{"formula": "Al3AsSb2", "sg": "P3m1", "xc": "r²SCAN", "unit-cell volume (Z = 1) [Å³]": 163.6}
{"formula": "Al4N2PAs", "sg": "P3m1", "xc": "r2SCAN-L", "unit cell volume (Z = 1) [Å³]": 123.1, "volume per atom [Å³]": 15.39}
{"formula": "ThCr2Si2-type ScCo2Si2", "xc": "GGA-PBEsol", "unit cell volume [Å³]": 133.3, "number of formula units Z": 2}
{"formula": "LuHOSe", "sg": "P21/m", "xc": "r²SCAN", "unit cell volume (8 atoms) [Å³]": 126.8}
{"formula": "CoRhF6", "sg": "R-3", "xc": "GGA-PBEsol", "cell volume (hexagonal axes, 24 atoms) [Å³]": 286.5}
{"formula": "CsRbPb2Br6", "sg": "P4/mmm", "xc": "GGA-PBE", "unit-cell volume (10 atoms) [Å³]": 433.7, "volume per atom [Å³]": 43.37}
{"formula": "NaLaO2", "sg": "I41/amd", "xc": "GGA-PBE", "unit cell volume (16 atoms) [Å³]": 267.6}
{"formula": "KCu2AsS3", "sg": "P-1", "xc": "r²SCAN", "unit cell volume (28 atoms) [Å³]": 575.4, "volume per atom [Å³]": 20.55}
{"formula": "Au4Ag3In2", "sg": "C2/m", "xc": "r²SCAN", "unit cell volume (Z = 2) [Å³]": 328.4}
{"formula": "SrMg2Zn2", "sg": "I4/mmm", "xc": "MS-PBEl", "unit cell volume [Å³]": 246.2, "number of atoms in the cell": 10}
{"formula": "Y2Pt2In", "sg": "P4/mbm", "xc": "SevenNet-0 (machine-learned potential)", "unit cell volume (Z = 2) [Å³]": 224.6}
{"formula": "Hf2ZrRuN4", "sg": "P-6m2", "xc": "AM05", "unit cell volume (Z = 1) [Å³]": 88.41}
{"formula": "W2IrRhNi8", "sg": "P-4m2", "xc": "GGA-PBEsol", "unit cell volume [Å³]": 138.2, "number of formula units Z": 1}
{"formula": "TiS", "sg": "P-6m2", "xc": "CHGNet 0.3.0 (machine-learned potential)", "volume of the conventional unit cell [Å³]": 29.77, "number of atoms in the cell": 2}
{"formula": "LuMnNO", "sg": "P4/mmm", "xc": "GGA-PBEsol", "remark": "not the ground state", "volume of the conventional unit cell [Å³]": 46.70, "number of formula units Z": 1}
{"formula": "Pr2SnS5", "sg": "Pbam", "xc": "r²SCAN", "unit cell volume (Z = 2) [Å³]": 357.8}
{"formula": "FrLuS2", "sg": "P63/mmc", "xc": "SCAN+rVV10", "cell volume [Å³]": 222.6, "number of formula units Z": 2, "volume per atom [Å³]": 27.82}
{"formula": "Ni5O8", "sg": "R-3m", "xc": "r2SCAN+U", "unit cell volume (hexagonal axes) [Å³]": 399.8, "number of formula units Z": 3}
{"formula": "RbSi6C6H12I", "sg": "P21/m", "xc": "r²SCAN", "cell volume [Å³]": 728.0, "number of atoms in the cell": 52}
{"formula": "HfNb6Pt", "sg": "P4mm", "xc": "r²SCAN", "unit cell volume (Z = 1) [Å³]": 144.4}
{"formula": "Sn4P7N", "sg": "R3", "xc": "GGA-PBEsol", "unit cell volume (hexagonal axes) [Å³]": 705.6, "number of formula units Z": 3}
{"formula": "Zr2CrTi3", "sg": "P63/mmc", "xc": "HISS", "unit-cell volume (12 atoms) [Å³]": 218.7}
{"formula": "Ti4AlGeC2", "sg": "P-6m2", "xc": "mBEEF", "unit cell volume (8 atoms) [Å³]": 107.1, "volume per atom [Å³]": 13.39}
{"formula": "In2B3P4As", "sg": "R3m", "xc": "GGA-PBEsol", "volume of the unit cell (hexagonal axes) [Å³]": 478.6, "number of formula units Z": 3}